Simulation summary

DFT-r2SCAN predicts that hexagonal NaNbO₂ (space group #187) has a magnetic moment of 0.00 μB per formula unit.
DFT-r2SCAN predicts that TmCrO3 (space group Pnma) (remark: 4f moments left out) has a magnetic moment of 0.00 μB per formula unit.
DFT-r2SCAN gives tetragonal MnPd (space group #123) (remark: the magnetic order is undecided) a magnetic moment of 0.1 μB per formula unit.
vdW-DF2 predicts that VReS3Te (space group P3m1) (remark: another spin order may be lower) has a magnetic moment of 0.75 μB per formula unit.
r2SCAN+rVV10 predicts that pyrochlore Ce₂Nd₂O₇ (remark: 4f moments left out) has a magnetic moment of 0.00 μB per formula unit.
DFT-r2SCAN predicts that tetragonal Hf₂VB₂ (space group #127) has a magnetic moment of 0.00 μB per formula unit.
r2SCAN+rVV10 predicts that triclinic LiC₃H₂N₇·H₂O (space group #2) has a magnetic moment of 0.00 μB per formula unit.
LDA (VWN) predicts that tetragonal CaMnO₂ (space group #123) (remark: not the ground state) has a magnetic moment of 3.36 μB per formula unit.
optB88-vdW gives hexagonal ReSbBr (space group #187) a magnetic moment of 0.49 μB per formula unit.
DFT-PBE gives Ni2AlSi (space group I4/mmm) a magnetic moment of 0.00 μB per formula unit.
r2SCAN+rVV10 predicts that hexagonal NaMg₂Zr₃ (space group #187) has a magnetic moment of 0.00 μB per formula unit.
r2SCAN+rVV10 predicts that orthorhombic Na₄CdP₂ (space group #31) has a magnetic moment of 0.00 μB per formula unit.